First-principles data

Task: estimate the r2SCAN+rVV10 result for a trigonal MgI₂(0001)/rhombohedral RbSmSe₂(0001) junction.
Answer: ideal work of separation (W_sep) 0.151 J m⁻², minimum interfacial distance 3.84 Å and interface dipole 0.723 eV

Q: What does hybrid DFT (HSE06) give for rhombohedral CdPb₃Se₄ [R-3m]?
A: The computed lowest direct band-gap energy E_dir is 0.820 eV.

Q: What does r2SCAN+U give for monoclinic BaMn₂O₁₄Si₄Sr₂ [C2] (temperature: 600 K)?
A: The phononic part of the thermal conductivity for heat flow along the crystallographic a axis is 1.8 W/m-K, the lattice thermal conductivity along the b axis is 1.9 W/m-K and the κL along c is 2.1 W/m-K.

Task: estimate the r2SCAN with HSE06 band edges result for Ga vacancy in Sr3Ga3SbSi2O14 [P321].
Answer: unpaired-spin count for q = +3 0.00, unpaired-spin count for q = +2 1, unpaired-spin count for q = +1 2, unpaired-spin count for q = -2 1 and unpaired-spin count for q = -3 0.00

Task: estimate the DFT (r2SCAN) result for tetragonal CuLa₂Pd₄Zn₃ [P-4m2].
Answer: number of electrons in occupied 3d states per Cu atom 9.8, occupied Cu 3d band centre relative to EF -2.65 eV, number of electrons in occupied 3d states per Zn atom 10 and occupied Zn 3d band centre relative to EF -7.35 eV

Task: estimate the DFT (r2SCAN) result for orthorhombic Al₅BaCuPt [Imm2].
Answer: shortest Cu–Al bond length 2.34 Å, shortest Pt–Al bond length 2.40 Å and shortest Ba–Cu bond length 3.38 Å

Q: What does PBEsol+SOC give for tetragonal CoHf₅Os₄ [P4/mmm] ((001) plane strained biaxially by -3%)?
A: The DOS near EF (about ±0.2 eV) is 0.404 states/eV per atom, the largest atomic spin magnetic moment is 0.876 μB and the largest orbital moment magnitude on any atom is 0.060 μB.

Q: What does DFT-PBEsol give for rock-salt magnesium selenide [Fm-3m] (-2% uniaxial deformation along [111])?
A: The lowest zone-centre optic mode frequency (negative when imaginary) is 198.1 1/cm.